First-principles data

Crystal	Functional	Remark	System pressure [GPa]
amorphous Si74C26 at 2.414 g/cm³	r²SCAN+rVV10	a learned potential made the glass	-5.6